[DFT (r2SCAN)] tetragonal La2Ni3IrGe4 (space group P-4m2): total magnetic moment = 0.57 μB/formula unit
[DFT (PBE)] monoclinic HfVTe4 (space group P2/m): total magnetic moment = 1.35 μB/formula unit
[DFT (r2SCAN)] hexagonal CuIn3Si2 (space group P63/mmc): total magnetic moment = 0.00 μB/formula unit
[r2SCAN+rVV10] rhombohedral SrCaSn2N4 (space group R-3m): total magnetic moment = 0.00 μB/formula unit
[r2SCAN+rVV10] Rb3CeAc2Te6 (space group C2/m): total magnetic moment = 1.00 μB/formula unit
[hybrid DFT (HSE06)] Co5PtCu6 (space group P-62m) (remark: another spin order may be lower): total magnetic moment = 10.47 μB/formula unit
[DFT (r2SCAN)] ZnScO2 (space group P-4m2): total magnetic moment = 0.00 μB/formula unit
[DFT (r2SCAN)] orthorhombic MnCo2PdNi4 (space group Pmmm) (remark: another spin order may be lower): total magnetic moment = 10.49 μB/formula unit
[DFT (r2SCAN)] Hf2V2C3 (space group C2/m): total magnetic moment = 0.00 μB/formula unit
[r2SCAN+rVV10] Cs2TaNiS4 (space group C2/c) (remark: the magnetic order is undecided): total magnetic moment = 1.00 μB/formula unit
[r2SCAN+rVV10] monoclinic BeWO4N4 (space group Cm): total magnetic moment = 0.00 μB/formula unit
[SOGGA] Ni2Mo3O8 (space group P63mc) (remark: doubtful: a label or description may not fit the structure that was computed; other calculations of this phase find no net moment): total magnetic moment = 3.94 μB/formula unit
[r2SCAN+U] CrMoO4 (space group Cmmm): total magnetic moment = 4.00 μB/formula unit
[DFT (PBEsol)] monoclinic Nb3Co5Ni3 (space group Cm) (remark: another spin order may be lower): total magnetic moment = 2.49 μB/formula unit
[r2SCAN+rVV10] CaCdSi2As4 (space group I-4): total magnetic moment = 0.00 μB/formula unit
[r2SCAN+D4] trigonal H2Si2O3 (space group P321): total magnetic moment = 0.00 μB/formula unit
[DFT (r2SCAN)] orthorhombic Ba3BiSnO4 (space group Pmmn): total magnetic moment = 0.00 μB/formula unit
[DFT (r2SCAN)] hexagonal BaZrSi3O9 (space group P-6c2): total magnetic moment = 0.00 μB/formula unit
[DFT (r2SCAN)] Ti2Mn2Ir2GeSi (space group P-4m2): total magnetic moment = 0.00 μB/formula unit
[r2SCAN+rVV10] monoclinic AuCl3 (space group P21/c): total magnetic moment = 0.00 μB/formula unit
[DFT (PBE)] orthorhombic Cs5Te2Cl (space group Cmcm): total magnetic moment = 0.00 μB/formula unit
[DFT (r2SCAN)] Ba3MgAu3 (space group C2/m): total magnetic moment = 0.00 μB/formula unit
[DFT (PBEsol)] Li2CaSi3 (space group Cmcm): total magnetic moment = 0.00 μB/formula unit
[revTPSS] tetragonal LaFe2AlO6 (space group P4/mmm) (remark: another spin order may be lower): total magnetic moment = 5.72 μB/formula unit
[r2SCAN+U] tetragonal Mg30FeAlO32 (space group P4/mmm): total magnetic moment = 3.00 μB/formula unit
[DFT (r2SCAN)] orthorhombic Sc3NiGe2 (space group Pnma): total magnetic moment = 0.00 μB/formula unit
[DFT (PBE)] tetragonal CsK4FeO4 (space group I-4): total magnetic moment = 0.00 μB/formula unit
[r2SCAN+rVV10] Na2ZrSe3 (space group C2/m): total magnetic moment = 0.00 μB/formula unit
[DFT (PBEsol)] trigonal Rb2LiFeF6 (space group P-3m1) (remark: other calculations of this phase find no net moment): total magnetic moment = 5.0 μB/formula unit
[DFT (r2SCAN)] In8ZrRu(BO3)10 (space group P-1): total magnetic moment = 0.00 μB/formula unit
[DFT (r2SCAN)] tetragonal Y2BiSb (space group P4/mmm): total magnetic moment = 0.00 μB/formula unit
[DFT (r2SCAN)] hexagonal MgPdP (space group P-62m): total magnetic moment = 0.00 μB/formula unit